DFT results

Task: estimate the an independent-particle absorption spectrum (r²SCAN+rVV10, shifted to HSE06's gap) result for cubic cesium trichlorogermanate (space group #221).
Answer: limiting solar efficiency of a film 100 nm thick 21.9 %, birefringence at 589 nm 0.000, refractive index at 589 nm 2.59 and calculated height of the onset of absorption above the band gap 0.02 eV